Simulation summary

At the DFT-HSE06 level, a Mn-for-Be substitution (MnBe) in wurtzite BeSe [No. 186] shows a (1−/0) thermodynamic transition level above the valence band edge of 3.93 eV and a (1−/0) thermodynamic transition level below the conduction band edge of 0.19 eV. According to DFT-r2SCAN, the F–vacancy complex (FO–VO) in MgO [No. 225] has a (2+/3+) thermodynamic transition level above the valence band edge of 1.35 eV and a (1+/2+) thermodynamic transition level above the valence band edge of 2.60 eV.